trigonal Li₂IBr (space group P3m1) by r2SCAN+D4 (remark: without LO-TO splitting) => top zone-centre optical mode 341 1/cm